Q: What does DFT-PBE give for HfZrSi₂Se₂ (space group P4mm, no. 99)?
A: The unit cell volume is 113.9 Å³ and the number of formula units Z is 1.